First-principles data

monoclinic FIrO2 [No. 9] (T/K = 600) was studied in DFT-r2SCAN (remark: metallic, and in good metals electrons carry most of the heat; the lattice part leaves out scattering by electrons, so may be too high), where its lattice thermal conductivity along the a axis equals 8.8 W/m-K, its κ_L along b equals 8.1 W/m-K and its κ_lat (c axis) equals 11 W/m-K.

Within HSE06 + spin-orbit coupling, n-type carriers in orthorhombic BaTa2O6 (barium metatantalate) [No. 55] is found to have a (PF/τ)_max (300 K) of 8.0 ×10¹⁰ W/(m K² s), a (PF/τ)_max (600 K) of 25 ×10¹⁰ W/(m K² s) and a (PF/τ)_max (900 K) of 42 ×10¹⁰ W/(m K² s).

FeCO3 [C2/c] was studied in r²SCAN+U, where its average electron effective mass equals 3.50 m_e.

Within r²SCAN with HSE06 band edges, Va_Ti in monoclinic In2O7Ti2 [No. 12] (remark: further charges may be stable) is found to have an E_ZPL (hole capture, initial charge -1) of 2.47 eV, a reorganisation energy λ for hole capture by a centre of charge -1 of 1.63 eV, an emission peak energy for radiative hole capture in charge state -1 of 0.84 eV and a full width at half maximum of the emission band at 300 K for hole capture at charge -1 of 0.74 eV.

Positive charge carriers (holes) in rhombohedral Ru3Sn2Ta2 [No. 160] was studied in r²SCAN + spin-orbit coupling (remark: The undoped crystal's own electrons and holes change the coefficient by 10 μV/K or more up to 10¹⁹ per cm³ at 600 K and up to 10¹⁹ at 900 K, and the second set's often at heavier doping and lower temperature too. Those values hang on the gap, and on giving electrons and holes the same relaxation time. HSE06 gives these bands a gap of 0.84 eV), where its (PF/τ)_max (300 K) equals 14 ×10¹⁰ W/(m K² s), its (PF/τ)_max (600 K) equals 35 ×10¹⁰ W/(m K² s) and its (PF/τ)_max (900 K) equals 56 ×10¹⁰ W/(m K² s).

CsO2Cl [Cmcm] (-3% biaxial strain in the (100) plane) was studied in GLLB-SC (remark: doubtful: the differences between the cells may be largely numerical noise or rounding), where its average electron effective mass equals 0.97 m_e.

cubic CuIrMgZr [No. 216] was studied in DFT (LDA), where its lowest optical-branch frequency at the BZ center (negative for an imaginary mode) equals 117.3 1/cm.

The (10-10) surface of CmCl3 [P63/m] (19.1 Å film) was studied in DFT-HSE06, where its calculated band gap equals 5.32 eV.

CdNpI6 [P-31m] was studied in r²SCAN+rVV10 shifted to the HSE06 gap, where its long-wavelength index of refraction equals 2.22, its optical permittivity ε_opt equals 4.95, its refractive index n (λ = 589 nm) equals 2.51, its long-wavelength birefringence equals 0.032, its birefringence at 589 nm equals 0.048 and its optical absorption edge at 1 μm⁻¹ (direct transitions only) equals 2.03 eV.

Within PET-OMat-S (machine-learned potential), rhombohedral MnV3Zr2 [No. 166] (remark: without LO-TO splitting) is found to have an ω_max(Γ) of 314 1/cm.

Tl2Tm2PaS6 [C2/m] was studied in r²SCAN+rVV10, where its volume equals 27.6 Å³/atom.

tetragonal MoS4Sn [No. 82] was studied in DFT-PBEsol, where its enthalpy of formation equals -0.30 eV/atom.